First-principles data

According to r2SCAN meta-GGA, NaRaScSi2O7 (P21/m) has a 3d orbital population per Sc atom (occupied states) of 1.2, a barycentre of the filled part of the Sc 3d band referenced to the valence band edge Ev of -2.76 eV, a 3p orbital population per Si atom (occupied states) of 0.9, a barycentre of the filled part of the Si 3p band referenced to the valence band edge Ev of -3.83 eV, a 2p orbital population per O atom (occupied states) of 5.2 and a barycentre of the filled part of the O 2p band referenced to the valence band edge Ev of -2.18 eV.

At the r2SCAN meta-GGA level, Y3NS2 (Immm, orthorhombic) shows a 4d orbital population per Y atom (occupied states) of 1.8, an EF-referenced center of mass of the occupied Y 4d partial DOS of -3.63 eV, a 2p orbital population per N atom (occupied states) of 4.2, an EF-referenced center of mass of the occupied N 2p partial DOS of -3.85 eV, a 3p orbital population per S atom (occupied states) of 4.6 and an EF-referenced center of mass of the occupied S 3p partial DOS of -5.38 eV.

At the r2SCAN meta-GGA level, ThCuPO (P4/nmm, tetragonal) shows a 3p orbital population per P atom (occupied states) of 4.0, an EF-referenced center of mass of the occupied P 3p partial DOS of -3.72 eV, a 2p orbital population per O atom (occupied states) of 4.6 and an EF-referenced center of mass of the occupied O 2p partial DOS of -5.58 eV.

At the r2SCAN+rVV10 level, CsTl2SbCl6 (R3, rhombohedral) shows a 5p orbital population per Cs atom (occupied states) of 6.0, a barycentre of the filled part of the Cs 5p band referenced to the valence band edge Ev of -6.97 eV, a 6s orbital population per Tl atom (occupied states) of 2.0, a barycentre of the filled part of the Tl 6s band referenced to the valence band edge Ev of -3.36 eV, a 6p orbital population per Tl atom (occupied states) of 0.7 and a 5s orbital population per Sb atom (occupied states) of 1.9.

At the r2SCAN meta-GGA level, the Ba-Pd-Al compound BaPd2Al9 (P6/mmm, hexagonal) shows a 5p orbital population per Ba atom (occupied states) of 5.9, an EF-referenced center of mass of the occupied Ba 5p partial DOS of -14.33 eV, a 4d orbital population per Pd atom (occupied states) of 9.3, an EF-referenced center of mass of the occupied Pd 4d partial DOS of -5.63 eV, a 3p orbital population per Al atom (occupied states) of 2.2 and an EF-referenced center of mass of the occupied Al 3p partial DOS of -4.02 eV.

At the r2SCAN meta-GGA level, the strontium ruthenium oxide Sr2Ru3O10 (P-1, triclinic) shows a 4d orbital population per Ru atom (occupied states) of 5.5, a barycentre of the filled part of the Ru 4d band referenced to the valence band edge Ev of -4.52 eV, a 2p orbital population per O atom (occupied states) of 4.8 and a barycentre of the filled part of the O 2p band referenced to the valence band edge Ev of -3.35 eV.

At the r2SCAN+rVV10 level, La3MgAlSe7 (P63) shows a 5d orbital population per La atom (occupied states) of 1.8, a 4f orbital population per La atom (occupied states) of 0.2, a barycentre of the filled part of the La 4f band referenced to the valence band edge Ev of -1.32 eV, a 3p orbital population per Al atom (occupied states) of 1.7, a 4p orbital population per Se atom (occupied states) of 4.8 and a barycentre of the filled part of the Se 4p band referenced to the valence band edge Ev of -1.95 eV.

At the r2SCAN meta-GGA level, the strontium copper fluoride Sr2CuF6 (Cmce, orthorhombic) shows a 3d orbital population per Cu atom (occupied states) of 9.1, a barycentre of the filled part of the Cu 3d band referenced to the valence band edge Ev of -1.27 eV, a 2p orbital population per F atom (occupied states) of 5.8 and a barycentre of the filled part of the F 2p band referenced to the valence band edge Ev of -2.75 eV.

At the r2SCAN+rVV10 level, the rubidium manganese tin selenide Rb2MnSnSe4 (Fddd, orthorhombic) shows a 5p orbital population per Sn atom (occupied states) of 2.2, a 4p orbital population per Se atom (occupied states) of 4.8 and a barycentre of the filled part of the Se 4p band referenced to the valence band edge Ev of -1.86 eV.

At the r2SCAN meta-GGA level, BaSrAgZn (Amm2) shows a 5p orbital population per Ba atom (occupied states) of 6.0, an EF-referenced center of mass of the occupied Ba 5p partial DOS of -14.30 eV, a 4d orbital population per Ag atom (occupied states) of 9.9, an EF-referenced center of mass of the occupied Ag 4d partial DOS of -4.99 eV, a 3d orbital population per Zn atom (occupied states) of 10 and an EF-referenced center of mass of the occupied Zn 3d partial DOS of -7.39 eV.

At the r2SCAN meta-GGA level, HfZr2Ni3PdAs4 (Pm, monoclinic) shows a 5d orbital population per Hf atom (occupied states) of 3.1, an EF-referenced center of mass of the occupied Hf 5d partial DOS of -3.26 eV, a 4d orbital population per Zr atom (occupied states) of 3.1, an EF-referenced center of mass of the occupied Zr 4d partial DOS of -3.07 eV, a 3d orbital population per Ni atom (occupied states) of 8.9 and an EF-referenced center of mass of the occupied Ni 3d partial DOS of -2.25 eV.

According to r2SCAN meta-GGA, the Ti-In-Bi compound Ti4InBi (Cmmm, orthorhombic) has a 6s orbital population per Bi atom (occupied states) of 1.6, an EF-referenced center of mass of the occupied Bi 6s partial DOS of -12.08 eV, a 6p orbital population per Bi atom (occupied states) of 3.6 and an EF-referenced center of mass of the occupied Bi 6p partial DOS of -3.91 eV.

According to r2SCAN meta-GGA, Ca3Pd6Bi5 (Immm) has a 4d orbital population per Pd atom (occupied states) of 9.4, an EF-referenced center of mass of the occupied Pd 4d partial DOS of -2.97 eV, a 6s orbital population per Bi atom (occupied states) of 1.8, an EF-referenced center of mass of the occupied Bi 6s partial DOS of -11.37 eV, a 6p orbital population per Bi atom (occupied states) of 3.7 and an EF-referenced center of mass of the occupied Bi 6p partial DOS of -3.23 eV.

At the r2SCAN meta-GGA level, the Co-V-In compound Co2VIn (P4/mmm, tetragonal) shows a 5p orbital population per In atom (occupied states) of 2.6 and an EF-referenced center of mass of the occupied In 5p partial DOS of -4.13 eV.

At the r2SCAN meta-GGA level, the V-Ir compound V3Ir7 (C2/m, monoclinic) shows a 3d orbital population per V atom (occupied states) of 3.8, an EF-referenced center of mass of the occupied V 3d partial DOS of -2.63 eV, a 5d orbital population per Ir atom (occupied states) of 7.9 and an EF-referenced center of mass of the occupied Ir 5d partial DOS of -3.84 eV.

According to r2SCAN+rVV10, the thallium silver titanium telluride TlAg3TiTe4 (P-43m, cubic) has a 6s orbital population per Tl atom (occupied states) of 1.9, a barycentre of the filled part of the Tl 6s band referenced to the valence band edge Ev of -4.87 eV, a 6p orbital population per Tl atom (occupied states) of 1.1, a 4d orbital population per Ag atom (occupied states) of 9.9, a barycentre of the filled part of the Ag 4d band referenced to the valence band edge Ev of -3.94 eV and a 3d orbital population per Ti atom (occupied states) of 2.9.

At the r2SCAN+rVV10 level, LiNpSbS4 (Imma, orthorhombic) shows a 6d orbital population per Np atom (occupied states) of 2.3, a 5f orbital population per Np atom (occupied states) of 3.9, a barycentre of the filled part of the Np 5f band referenced to the valence band edge Ev of -1.41 eV, a 5s orbital population per Sb atom (occupied states) of 1.9, a barycentre of the filled part of the Sb 5s band referenced to the valence band edge Ev of -8.06 eV and a 5p orbital population per Sb atom (occupied states) of 2.2.

According to r2SCAN+rVV10, BPS4 (P222, orthorhombic) has a 2p orbital population per B atom (occupied states) of 2.3, a 3p orbital population per P atom (occupied states) of 2.8, a 3p orbital population per S atom (occupied states) of 4.3 and a barycentre of the filled part of the S 3p band referenced to the valence band edge Ev of -3.03 eV.

At the r2SCAN+rVV10 level, SrCaCuZn (R3m) shows a 3d orbital population per Cu atom (occupied states) of 9.9, an EF-referenced center of mass of the occupied Cu 3d partial DOS of -3.13 eV, a 3d orbital population per Zn atom (occupied states) of 10 and an EF-referenced center of mass of the occupied Zn 3d partial DOS of -7.46 eV.

At the r2SCAN meta-GGA level, the calcium palladium tin phosphide Ca3Pd4Sn2P2 (P-3m1, trigonal) shows a 3p orbital population per P atom (occupied states) of 4.3 and an EF-referenced center of mass of the occupied P 3p partial DOS of -2.97 eV.

At the r2SCAN meta-GGA level, the Y-Pd-Zn-Ga compound Y2PdZn3Ga4 (P-4m2, tetragonal) shows a 4s orbital population per Ga atom (occupied states) of 1.3, an EF-referenced center of mass of the occupied Ga 4s partial DOS of -6.80 eV, a 4p orbital population per Ga atom (occupied states) of 2.7 and an EF-referenced center of mass of the occupied Ga 4p partial DOS of -3.08 eV.

At the r2SCAN meta-GGA level, LaMgNi8B2 (P6/mmm) shows a 2p orbital population per B atom (occupied states) of 2.8 and an EF-referenced center of mass of the occupied B 2p partial DOS of -4.68 eV.

At the r2SCAN meta-GGA level, RhGeSe (P21) shows a 4p orbital population per Se atom (occupied states) of 4.2 and a barycentre of the filled part of the Se 4p band referenced to the valence band edge Ev of -4.01 eV.

According to r2SCAN+rVV10, C2H4O2 (Pna2_1, orthorhombic) has a 2p orbital population per C atom (occupied states) of 2.5, a barycentre of the filled part of the C 2p band referenced to the valence band edge Ev of -4.15 eV, a 1s orbital population per H atom (occupied states) of 0.6, a barycentre of the filled part of the H 1s band referenced to the valence band edge Ev of -4.42 eV, a 2p orbital population per O atom (occupied states) of 4.6 and a barycentre of the filled part of the O 2p band referenced to the valence band edge Ev of -3.15 eV.

At the r2SCAN meta-GGA level, Pt12Ga3Ge (P4/mmm) shows a 4s orbital population per Ge atom (occupied states) of 1.6, an EF-referenced center of mass of the occupied Ge 4s partial DOS of -8.75 eV, a 4p orbital population per Ge atom (occupied states) of 2.5 and an EF-referenced center of mass of the occupied Ge 4p partial DOS of -5.45 eV.

At the r2SCAN meta-GGA level, the Ca-Mg-Au-Ga compound CaMgAu2Ga (I-4m2, tetragonal) shows a 5d orbital population per Au atom (occupied states) of 9.7, an EF-referenced center of mass of the occupied Au 5d partial DOS of -5.11 eV, a 4s orbital population per Ga atom (occupied states) of 1.6, an EF-referenced center of mass of the occupied Ga 4s partial DOS of -6.32 eV, a 4p orbital population per Ga atom (occupied states) of 2.9 and an EF-referenced center of mass of the occupied Ga 4p partial DOS of -3.14 eV.

At the r2SCAN meta-GGA level, Ca4Ge5Si2 (P2/m, monoclinic) shows a 4s orbital population per Ge atom (occupied states) of 1.6, an EF-referenced center of mass of the occupied Ge 4s partial DOS of -8.46 eV, a 4p orbital population per Ge atom (occupied states) of 3.2, an EF-referenced center of mass of the occupied Ge 4p partial DOS of -2.96 eV, a 3p orbital population per Si atom (occupied states) of 3.3 and an EF-referenced center of mass of the occupied Si 3p partial DOS of -3.81 eV.

At the r2SCAN+U level, SrLa2Co3O9 (P-1) shows a 5d orbital population per La atom (occupied states) of 1.1, an EF-referenced center of mass of the occupied La 5d partial DOS of -3.08 eV, a 4f orbital population per La atom (occupied states) of 0.2, an EF-referenced center of mass of the occupied La 4f partial DOS of -2.10 eV, a 3d orbital population per Co atom (occupied states) of 7.0 and an EF-referenced center of mass of the occupied Co 3d partial DOS of -3.64 eV.

According to r2SCAN+rVV10, C14H11N3S2 (P-1) has a 3p orbital population per S atom (occupied states) of 4.1 and a barycentre of the filled part of the S 3p band referenced to the valence band edge Ev of -2.36 eV.

According to r2SCAN meta-GGA, the strontium aluminum oxide SrAl4O7 (C2/c, monoclinic) has a 3p orbital population per Al atom (occupied states) of 0.7, a barycentre of the filled part of the Al 3p band referenced to the valence band edge Ev of -3.57 eV, a 2p orbital population per O atom (occupied states) of 5.2 and a barycentre of the filled part of the O 2p band referenced to the valence band edge Ev of -2.59 eV.

According to r2SCAN+U, the strontium cobalt oxide Sr3Co2O6 (C2/c, monoclinic) has a 3d orbital population per Co atom (occupied states) of 7.0, a barycentre of the filled part of the Co 3d band referenced to the valence band edge Ev of -3.24 eV, a 2p orbital population per O atom (occupied states) of 5.2 and a barycentre of the filled part of the O 2p band referenced to the valence band edge Ev of -2.28 eV.

According to r2SCAN+rVV10, the thallium yttrium sulfide TlYS2 (R-3m, rhombohedral) has a 6s orbital population per Tl atom (occupied states) of 1.9, a barycentre of the filled part of the Tl 6s band referenced to the valence band edge Ev of -4.59 eV, a 6p orbital population per Tl atom (occupied states) of 0.9, a 4d orbital population per Y atom (occupied states) of 1.7, a 3p orbital population per S atom (occupied states) of 4.7 and a barycentre of the filled part of the S 3p band referenced to the valence band edge Ev of -2.59 eV.